[r²SCAN] MoRu₅ (space group Cm): reflectance at 450 nm = 68 %, reflectance at 550 nm = 68 %, reflectance at 633 nm = 67 %, reflectance at 650 nm = 67 %
[r²SCAN] La₂P₄Pt₃Zn (space group P4̄m2): reflectance at 450 nm = 44 %, reflectance at 550 nm = 43 %, reflectance at 633 nm = 44 %, reflectance at 650 nm = 45 %
[r²SCAN] Cu₄GeSn₃Sr₂ (space group P4̄m2): reflectance at 450 nm = 40 %, reflectance at 550 nm = 50 %, reflectance at 633 nm = 64 %, reflectance at 650 nm = 65 %
[r²SCAN] Cu₄NiZn₅ (space group P4/mmm): reflectance at 450 nm = 39 %, reflectance at 550 nm = 74 %, reflectance at 633 nm = 84 %, reflectance at 650 nm = 85 %